First-principles data

At the DFT-r2SCAN level, La2Pd4GaGe3 in P-4m2 shows a bulk modulus B0 of 116 GPa.
According to DFT-r2SCAN, Zr8C2N3 in C2/m has a bulk modulus B0 of 181 GPa.
According to r²SCAN+rVV10, Ga3AsSe3 in Cm has a bulk modulus B0 of 47 GPa.
At the DFT-r2SCAN level, Zr6RuBi2 in P-62m shows a bulk modulus B0 of 113 GPa.
At the DFT-r2SCAN level, Ba3Zn2Ga2 in C2/m shows a bulk modulus B0 of 24 GPa.
According to PET-OMat-S (machine-learned potential), Ta4C3P in R-3m (lattice parameters set to Zr4C3P values) has a bulk modulus B0 of 142 GPa.
At the PET-OMat-S (machine-learned potential) level, Ti2CSb in R-3m shows a bulk modulus B0 of 124 GPa.
According to PET-MAD-S 1.6 (machine-learned potential), BC2V6 in R-3 has a bulk modulus B0 of 199 GPa.
According to PET-MAD-S 1.6 (machine-learned potential), Ti4GaIn in P-6m2 has a bulk modulus B0 of 110 GPa.
According to DFT-r2SCAN, YTaN2 in Pnma has a bulk modulus B0 of 230 GPa.
According to DFT-r2SCAN, Pd2ZnAl in Fm-3m has a bulk modulus B0 of 167 GPa.
At the r²SCAN+U level, Ca2Mo3O8 in P6_3mc shows a bulk modulus B0 of 122 GPa.
At the r²SCAN+U level, LaTiO3 in R-3c shows a bulk modulus B0 of 179 GPa.
At the DFT-r2SCAN level, TbAsSe in Pnma shows a bulk modulus B0 of 80 GPa.
According to DFT-r2SCAN, Co12P7 in P-6 has a bulk modulus B0 of 215 GPa.
At the DFT-r2SCAN level, LaMg2Ga6 in Immm shows a bulk modulus B0 of 64 GPa.
At the DFT-r2SCAN level, YMgGa2 in P4/mmm shows a bulk modulus B0 of 66 GPa.
At the DFT-r2SCAN level, La2Co3NiAs4 in P-4m2 shows a bulk modulus B0 of 126 GPa.
At the PET-OMat-S (machine-learned potential) level, VAg5Zn4 in P4/mmm shows a bulk modulus B0 of 85 GPa.
According to DFT-r2SCAN, Mn3Zn11 in Immm has a bulk modulus B0 of 88 GPa.
According to DFT-r2SCAN, CuAlGeTe4 in I-4 has a bulk modulus B0 of 36 GPa.
At the DFT-r2SCAN level, BaB4O7 in Pmn2_1 shows a bulk modulus B0 of 169 GPa.
At the DFT-r2SCAN level, BaMn2Ru4O11 in P6_3mc shows a bulk modulus B0 of 157 GPa.
At the r²SCAN+U level, Mn2Te3O8 in C2/c shows a bulk modulus B0 of 43 GPa.
According to DFT-r2SCAN, C15 YRh2 has a bulk modulus B0 of 167 GPa.
According to DFT-r2SCAN, B2 TaMo has a bulk modulus B0 of 241 GPa.
At the DFT-r2SCAN level, CuAl2Si2As5 in C2 shows a bulk modulus B0 of 81 GPa.
According to DFT-r2SCAN, Ca2Ni2Ge2N in C2/m has a bulk modulus B0 of 82 GPa.
According to DFT-PBEsol, Cd3HgSb4As2P2 in Cm has a bulk modulus B0 of 43 GPa.
At the DFT-r2SCAN level, La4Mg in I4/mmm shows a bulk modulus B0 of 27 GPa.
At the r²SCAN+rVV10 level, NiPt3Se8 in R-3m shows a bulk modulus B0 of 42 GPa.
At the DFT-r2SCAN level, SrCuN in C2/c shows a bulk modulus B0 of 68 GPa.